Simulation summary

According to PBE0, SrTiSiO5 [C2/c] has a cell volume (Z = 4) of 387.8 Å³.
According to MACE-MPA-0 (machine-learned potential), hexagonal LaTiZr6 [P-6m2] has a volume of the unit cell (Z = 1) of 188.9 Å³.
At the DFT-LDA level, rhombohedral KAsF6 shows a cell volume (hexagonal axes, Z = 3) of 295.3 Å³.
At the DFT-LDA level, tetragonal VPd [P4/nmm] shows a cell volume V (4 atoms) of 53.95 Å³.
According to GGA-PBE, orthorhombic HfZr3N4 [Cmmm] has a unit cell volume of 192.4 Å³, a number of formula units Z of 2 and a volume per atom of 12.02 Å³.
At the PBE+D3(BJ) level, orthorhombic AlB3P4 [Imm2] shows a unit-cell volume (Z = 2) of 270.9 Å³ and a volume per atom of 16.93 Å³.
At the r2SCAN meta-GGA level, Cs2Li2HfS4 [P42/mcm] shows a unit cell volume (18 atoms) of 518.8 Å³.
At the r²SCANh level, LiBa2Rh [Fm-3m] shows a unit cell volume (16 atoms) of 481.6 Å³.